When trigonal As2 Ca1 Zn2 in P-3m1 is calculated with HSE06+SOC, the undoped a-axis Seebeck coefficient at 600 K is -393 μV/K, the undoped a-axis Seebeck coefficient at 900 K is -330 μV/K, the undoped c-axis Seebeck coefficient at 600 K is 566 μV/K and the undoped c-axis Seebeck coefficient at 900 K is 430 μV/K.